crystal & functional & remark & result \\
\hline
film of Cu₂CdGeTe₄(001) on Sc₂S₃(001) & r2SCAN+rVV10 & - & separation work 0.470 J m⁻²; shortest nearest-neighbor distance across the interface 2.23 Å; interface dipole -0.0687 eV \\
film of LaOCl(001) on Cu₂ZnGeSe₄(001) & r2SCAN+rVV10 & - & separation work 0.41 J m⁻²; shortest nearest-neighbor distance across the interface 2.63 Å; interface dipole -0.25 eV \\
film of Mg(0001) on TiTe₂(0001) & r2SCAN+rVV10 & - & separation work 0.658 J m⁻²; shortest nearest-neighbor distance across the interface 2.86 Å; ΔΦ (Mg relative to TiTe₂) -1.16 eV \\
film of GdGaO₃(100) on Gd₂O₃(110) & r2SCAN+rVV10 & - & separation work 1.76 J m⁻²; shortest nearest-neighbor distance across the interface 2.22 Å; interface dipole 1.25 eV \\
CuPd(110) on Ta2O5(110) (B-type pentoxide structure) & r2SCAN+rVV10 & this method failed a lab check: a work of adhesion's change between two substrates & ideal work of separation (W_sep) 1.19 J m⁻²; work of adhesion (capped at twice the metal surface energy) 1.19 J m⁻²; Young–Dupré contact angle 113 degrees \\
Cr(110) on top of NaF(110) & r2SCAN+rVV10 & this method failed a lab check: a work of adhesion's change between two substrates & ideal work of separation (W_sep) 0.91 J m⁻²; work of adhesion (capped at twice the metal surface energy) 0.91 J m⁻²; Young–Dupré contact angle 135 degrees \\
P63/m Nb3Te4(10-10) on Fm-3m Cu(110), fit 3 & r2SCAN+rVV10 & - & separation work 1.77 J m⁻²; shortest nearest-neighbor distance across the interface 2.48 Å; ΔΦ (Nb₃Te₄ relative to Cu) -0.756 eV \\
F-43m InP(110) on Ia-3 Dy2O3(110) & r2SCAN+rVV10 & - & separation work 0.75 J m⁻²; shortest nearest-neighbor distance across the interface 2.17 Å; interface dipole 1.74 eV \\
R-3m Bi2GeTe4(0001) on P4/nmm WO3(001) & r2SCAN+rVV10 & - & separation work 0.233 J m⁻²; shortest nearest-neighbor distance across the interface 3.06 Å; interface dipole -1.31 eV \\
film of KF(100) on Gd₂O₃(110) & r2SCAN+rVV10 & - & separation work 0.613 J m⁻²; shortest nearest-neighbor distance across the interface 2.29 Å; interface dipole -1.27 eV \\
Fm-3m PbSe(110) on R-3c PrAlO3(11-20), fit 2 & r2SCAN+rVV10 & - & separation work 0.636 J m⁻²; shortest nearest-neighbor distance across the interface 2.48 Å; interface dipole -0.405 eV \\
film of Sr₂PdO₃(001) on monoclinic HfO₂(101̄) & r2SCAN+rVV10 & - & separation work 1.19 J m⁻²; shortest nearest-neighbor distance across the interface 2.04 Å; interface dipole -2.21 eV \\
Fm-3m KI(110) on F-43m ZnSe(110) & r2SCAN+rVV10 & - & separation work 0.268 J m⁻²; shortest nearest-neighbor distance across the interface 2.81 Å; interface dipole -1.44 eV \\
film of CaCl₂(110) on LaCuOS(101) & r2SCAN+rVV10 & - & separation work 0.969 J m⁻²; shortest nearest-neighbor distance across the interface 2.45 Å; interface dipole 1.80 eV \\
film of Sc₃InN(100) on SiB₃(100) & r2SCAN+rVV10 & this method failed a lab check: work of separation & separation work 3.36 J m⁻² \\
film of Nb₂AlC(0001) on TaO₂(100) & r2SCAN+rVV10 & - & separation work 2.90 J m⁻²; shortest nearest-neighbor distance across the interface 2.03 Å; ΔΦ (Nb₂AlC relative to TaO₂) 0.04 eV \\
film of CuInO₂(112̄0) on AlAs(100) & r2SCAN+rVV10 & - & separation work 1.75 J m⁻²; shortest nearest-neighbor distance across the interface 1.77 Å; interface dipole -1.10 eV \\
film of Ho₂O₃(110) on cubic GeTe(110) & r2SCAN+rVV10 & - & separation work 0.81 J m⁻²; shortest nearest-neighbor distance across the interface 1.87 Å; interface dipole -1.58 eV \\
film of TiAl₃(101) on SnO₂(100), lattice match 2 & r2SCAN+rVV10 & this method failed a lab check: work of separation & separation work 3.51 J m⁻² \\
Fm-3m Co2MnGa(111) on P-3m1 CaZn2P2(0001) & r2SCAN+rVV10 & this method failed a lab check: work of separation & separation work 3.65 J m⁻² \\
film of NiSi₂(111) on Y₂Si₂O₇(110) & r2SCAN+rVV10 & this method failed a lab check: work of separation & separation work 0.993 J m⁻² \\
film of ZrSi₂(010) on ThSe(100) & r2SCAN+rVV10 & - & separation work 2.18 J m⁻²; shortest nearest-neighbor distance across the interface 2.80 Å; ΔΦ (ZrSi₂ relative to ThSe) 2.39 eV \\
film of CaZrO₃(010) on Ca₃WO₆(001) & r2SCAN+rVV10 & - & separation work 2.97 J m⁻²; shortest nearest-neighbor distance across the interface 2.01 Å; interface dipole 1.07 eV \\
film of TbHg(100) on Cu₂ZnSiTe₄(001) & r2SCAN+rVV10 & this method failed a lab check: work of separation & separation work 2.36 J m⁻² \\